We ran HSE on ScIn2Al (space group P4/mmm, No. 123) (on the lattice of YIn2Al) and found that its theoretical bandgap is 0.00 eV. We ran HSE on barium digermanide (space group P6/mmm, No. 191) (remark: doubtful: it includes the strain energy of another functional's geometry) and found that its structural energy difference relative to the I41/amd form is 50.94 meV/atom. When Y3Sc4S8 (space group C2/m, No. 12) is calculated with r²SCAN, the reflectance at a wavelength of 450 nm is 8 %, the reflectance at a wavelength of 550 nm is 11 %, the reflectance at a wavelength of 633 nm is 45 % and the reflectance at a wavelength of 650 nm is 52 %. When a Cr (100)/V8N (100) stack is calculated with r²SCAN+rVV10, the ideal work of separation (W_sep) is 4.24 J m-2 and the minimum atom–atom distance between film and substrate is 2.32 Å. We ran r²SCAN on CuAsSe (space group Pnma, No. 62) and found that its G-modulus is 27 GPa and its modulus of elasticity is 72 GPa. We ran r²SCAN+rVV10 on the (20-3) face of Tb2OCl3 (space group C2/m, No. 12) and found that its surface energy σ is 0.34 J m-2. When Sr2NiTeO6 (space group I4/m) is calculated with r²SCAN+U, the vibrational Helmholtz energy A_vib at 50 K is 60 meV/atom, the vibrational Helmholtz energy A_vib at 100 K is 58 meV/atom, the vibrational Helmholtz energy A_vib at 200 K is 47 meV/atom, the vibrational Helmholtz energy A_vib at 298 K is 28 meV/atom, the vibrational Helmholtz energy A_vib at 600 K is -68 meV/atom and the vibrational Helmholtz energy A_vib at 1000 K is -252 meV/atom. When ZrNbZn (space group I4mm, No. 107) is calculated with GGA-PBEsol, the lowest q = 0 optical phonon frequency ν_opt (minus sign if imaginary) is 118.0 1/cm. When Cu6IrO8Cl (space group Fm-3m, No. 225) is calculated with r²SCAN, the convex hull distance ΔE_hull is 0.0 meV/atom, the cohesive energy of the solid is 4.20 eV per atom, the mass per unit volume is 6.61 g/cm³ and the formation energy E_f calculated with spin–orbit coupling (SOC) is -0.805 eV per atom. When full-Heusler TiMn2Al is calculated with WC, the DOS within ~0.4 eV of EF is 0.723 states/eV per atom, the spin polarisation near the Fermi level is -74.64 % and the largest atomic spin magnetic moment is 1.720 μB. We ran HSE06 with spin-orbit coupling where it matters, at 300 K on Ga3AlN4 (space group Pm) and found that its valence-band DOS effective mass md* from HSE06 is 1.73 m_0. When Rb2NaPuOF5 (space group I4mm, No. 107) is calculated with r²SCAN+U, the saturation magnetisation μ_0M_s is 0.26 T.